Simulation summary

Calculations on BaMgH$_{4}$ (Cmcm) with r2SCAN yield an average Bader charge of Ba of 1.46 e, an average Bader charge of Mg of 1.65 e and an average Bader charge of H of -0.78 e. With r2SCAN, we obtain for KZn₂Ge₂ (I4/mmm, tetragonal) an average Bader charge of K of 0.73 e, an average Bader charge of Zn of 0.22 e and an average Bader charge of Ge of -0.58 e. Calculations on Y$_{3}$InC (Pm-3m) with r2SCAN yield an average Bader charge of Y of 1.60 e, an average Bader charge of In of -2.40 e and an average Bader charge of C of -2.40 e. Calculations on strontium magnesium fluoride (I4$_{1}$/a) with r2SCAN yield an average Bader charge of Sr of 1.73 e, an average Bader charge of Mg of 1.79 e and an average Bader charge of F of -0.88 e.